compound; space group; system; theory; isomer shift against a source of ¹⁸⁹Ir (Os) [mm/s]
CsRb3Os2O8; P-3m1; Mössbauer hyperfine parameters of 189Os; r²SCAN; -1.57
KOsF6; R-3; Mössbauer hyperfine parameters of 189Os; r²SCAN; 0.19
TbOsGa3; Pm-3m; Mössbauer hyperfine parameters of 189Os; r²SCAN; 0.38
BiAlOsO6; P312; Mössbauer hyperfine parameters of 189Os; r²SCAN; -0.87
Hg2OsF8; P-1; Mössbauer hyperfine parameters of 189Os; r²SCAN; 1.13
Rb5OsO6; C2/m; Mössbauer hyperfine parameters of 189Os; r²SCAN; -1.65
K2BaOsO5; Immm; Mössbauer hyperfine parameters of 189Os; r²SCAN; -0.83
RbLiOsCl6; P312; Mössbauer hyperfine parameters of 189Os; r2SCAN+rVV10; 1.00